We ran r²SCAN on Sn5MnCo4Cu10S20 [I-4] and found that its electron density-of-states effective mass is 1.1 m_0, its 300 K effective density of conduction-band states NC is 2.8e+19 per cm³, its E(next same-spin CB) − E(lowest CB) is 0.01 eV, its hole effective mass mh* is 2.2 m_0, its m*_DOS,h is 3.1 m_0 and its effective density of states in the valence band at 300 K is 1.4e+20 per cm³. We ran HSE on SbAs3O6 [P4_332] and found that its calculated band gap Eg is 5.0 eV. We ran r2SCAN+rVV10 on MgGe3Br8 [R-3m] and found that its mean atomic volume is 29 A^3/atom. We ran r²SCAN on Ti2CrPtN [P4/mmm] (remark: With all its spins parallel, the crystal lies 67 meV per spin above this order in r2SCAN, which is far less than in the model. So its spins don't follow the model, and none of these values can be relied on) and found that its average chromium spin moment with its induced spin polarisation included is 2.71 Bohr magnetons. We ran r2SCAN+rVV10 on TlGdZnSe3 [Cmcm] and found that its magnetization M is 0.0 μB per atom. We ran r2SCAN with HSE06 band edges on N on the O site in neodymium hydroxysulfate (Nd(SO4)(OH)) [P2_1/c] (4e site (0.2, 0.07, 0.95)) (remark: 4f levels left out) and found that its Ec − ε(+3/+2) is 6.72 eV, its ε(+2/+1) − Ev is 1.78 eV, its Ec − ε(+2/+1) is 5.60 eV, its ε(+1/0) − Ev is 1.85 eV and its Ec − ε(+1/0) is 5.54 eV. When As on the P site (site 4 of 7) in Al6BP7 [R3m] (substitution level 1/21) is calculated with HSE, the calculated widest DOS gap near the Fermi level EF is 1.830 eV and the calculated electronic gap between occupied and empty levels is 1.830 eV. When Ga2Au2Sr [P4/nmm] is calculated with r²SCAN, the one-dimensional r.m.s. amplitude of vibration of strontium atoms at 298 K is 0.106 Å, the one-dimensional r.m.s. amplitude of vibration of gold atoms at 298 K is 0.124 Å and the one-dimensional r.m.s. amplitude of vibration of gallium atoms at 298 K is 0.120 Å. We ran r²SCAN on TiHf2Sr3O9 [P-3m1] and found that its dE_g/dP is 18.5 meV/GPa, its calculated ∂Eg/∂(ln V) is -3.30 eV, its calculated direct-gap volume deformation potential aV is -3.67 eV and its bulk modulus −V(∂P/∂V) is 178 GPa. We ran r²SCAN on La4NS3 [Cmmm] and found that its C11 is 151 GPa, its C12 is 36.4 GPa, its C13 is 83.5 GPa, its C22 is 200 GPa, its C23 is 34.7 GPa and its C33 is 151 GPa. We ran r2SCAN+U shifted to the HSE06 gap on Ba2AlWO6 [I4/mmm] and found that its no(589 nm) is 2.26 and its index of refraction along c at a wavelength of 589 nm is 2.31. We ran r²SCAN on rubidium barium phosphate (RbBaPO4) [Pnma] and found that its cv at 298 K is 0.406 J g⁻¹ K⁻¹. When LiO2Cl [Cmcm] is calculated with rVV10, the minimum optical phonon frequency ω_min at the Γ point (imaginary modes negative) is 52.31 cm^-1. When Hg4ZnSe2Te3 [I-4m2] (in the unit cell of CdHg4Se2Te3) is calculated with PET-MAD-S 1.6 (machine-learned potential), the minimum optical phonon frequency ω_min at the Γ point (imaginary modes negative) is 22.41 cm^-1. When SrFeOsO6 [P312] is calculated with r2SCAN+U, the mean atomic volume is 14 A^3/atom. We ran SG4 on Nb8Pd [I4/mmm] and found that its mean atomic volume is 17 A^3/atom.